Computed values

r²SCAN gives RbNa2Pa2O7 (space group I4/mmm, #139) a net moment per formula unit of 0.78 μB.
r²SCAN gives γ-CuMoO4 a net moment per formula unit of 0.00 μB.
HSE predicts that ZnGa2GeN4 (space group I-42m, #121) has a net moment per formula unit of 0.00 μB.
r²SCAN gives SrSn2Se5 (space group C2/c) a net moment per formula unit of 0.00 μB.
GGA-PBE gives Sb2AlFeO6 (space group Pmm2, #25) (remark: not the ground state) a net moment per formula unit of 5.0 μB.
LAK gives HfCrN2 (space group P-6m2, #187) (remark: another spin order may be lower) a net moment per formula unit of 2.13 μB.
PBEsol+SOC gives VCu7 (space group Fm-3m, #225) (remark: another spin order may be lower) a net moment per formula unit of 2.88 μB.
AM05 predicts that HfNb3Co8Al4 (space group Pm-3m, #221) (remark: another spin order may be lower) has a net moment per formula unit of 6.67 μB.
mBEEF predicts that HfCo6Sn (space group P4/mmm, #123) (remark: another spin order may be lower) has a net moment per formula unit of 8.15 μB.
PBE+U predicts that EuCu6Al6 (space group C2/m, #12) has a net moment per formula unit of 0.00 μB.
r2SCAN+rVV10 gives Cs2OTe2 (space group Cc) a net moment per formula unit of 0.00 μB.
r2SCAN+rVV10 predicts that CaZn2Al2 (space group I4/mmm, #139) has a net moment per formula unit of 0.00 μB.
r2SCANh gives Hf7Sn8GeO32 (space group Fmmm) a net moment per formula unit of 0.00 μB.
GGA-PBEsol gives GdPt2Si2 (space group I4/mmm, #139) (remark: other calculations of this phase find no net moment) a net moment per formula unit of 7.06 μB.
rMS-RPBEl gives MnFeAl (space group P4/nmm, #129) (remark: other calculations of this phase find no net moment) a net moment per formula unit of 2.31 μB.
HSE06+D3 gives Mg2CdCl6 (space group P-31m, #162) a net moment per formula unit of 0.00 μB.